DFT results

r2SCAN+U predicts that NaMo2O2(PO4)(P2O7) (space group P21/c) has a Curie temperature of 4.8 K, a mean field temperature of 18 K, a Curie Weiss temperature of -19 K and a magnon bandwidth of 8.6 meV.